Simulation summary

Within r2SCAN+U, PbNiO2 (C2/c) is found to have a cell volume V (16 atoms) of 285.9 Å³.

LaAuZn2 (R3m) was studied in vdW-DF-C09, where its cell volume (hexagonal axes, 12 atoms) equals 248.6 Å³.

Li2AgVO4 (P-6m2) was studied in PET-MAD-S 1.6 (machine-learned potential), where its cell volume V equals 97.67 Å³ and its number of formula units Z equals 1.

Within OFR2, Fe7Co2 (P-3m1) is found to have a cell volume of 100.4 Å³, a number of atoms in the cell of 9 and a volume per atom of 11.15 Å³.

Cu11Mg4Sn4SbTe20 (I-42m) was studied in r2SCAN+rVV10, where its unit cell volume equals 2327 Å³ and its number of formula units Z equals 2.

Ca3BiO (Pm-3m) was studied in r2SCAN+rVV10, where its volume of the conventional unit cell (Z = 1) equals 112.2 Å³.

Within PET-OMat-S (machine-learned potential), scrutinyite-type SnO2 is found to have a unit cell volume (12 atoms) of 148.5 Å³.

Within r2SCAN+D3(BJ), C18H16N2O4 (P-1) is found to have a conventional cell volume of 369.7 Å³ and a number of formula units Z of 1.

In2Al5P3As4 (R3m) was studied in MACE-MPA-0+D3(BJ) (machine-learned potential), where its unit cell volume (hexagonal axes, 42 atoms) equals 972.8 Å³.

Ba2CaTi3O9 (P4/mmm) was studied in PBE, where its volume of the conventional unit cell equals 189.2 Å³, its number of atoms in the cell equals 15 and its volume per atom equals 12.61 Å³.

InGaP2 (P3m1) was studied in HSE06, where its conventional cell volume (4 atoms) equals 91.87 Å³ and its volume per atom equals 22.97 Å³.

B1 ScN was studied in LDA, where its unit cell volume (8 atoms) equals 87.22 Å³.